{"formula": "Zn2B2O5", "sg": "Cm", "case": "wavelength: 532", "xc": "crystal optics for second-harmonic generation (r²SCAN+rVV10's bands, shifted to HSE06's gap)", "walk-off angle along the optimal phase-matching direction at 532 nm [deg]": 1.9, "birefringence at 532 nm": 0.091, "shortest phase-matching SHG output wavelength [nm]": 244}
{"formula": "Tl2Ba4Cu2O9", "sg": "Pmmm", "xc": "r2SCAN", "ρ [g/cm3]": 7.01, "cohesive energy [eV atom⁻¹]": 4.49}